DFT results

PBE+D3(BJ) run on WMo3Te8 [Pm] finished: cell volume = 290.0 Å³, number of atoms in the cell = 12, volume per atom = 24.17 Å³
GGA-PBEsol run on As3Cd2PSi2 [C2] finished: volume of the unit cell = 366.8 Å³, number of atoms in the cell = 16, volume per atom = 22.92 Å³
MACE-MPA-0 (machine-learned potential) run on Ti4MoCu3 [P4/mmm] finished: unit cell volume (8 atoms) = 119.3 Å³
PET-OMat-S (machine-learned potential) run on Hf2InZr3 [P-6m2] finished: cell volume = 138.7 Å³, number of atoms in the cell = 6